ZnCaO₂ (I4₁/amd); HSE06; formation energy -2.17 eV per atom